First-principles data

Ba1 Cr1 O8 P2 (space group C2/m), at 300 kelvin by r2SCAN+U -> frequency below which heat is carried (50%) 82 cm-1, frequency below which heat is carried (90%) 355 cm-1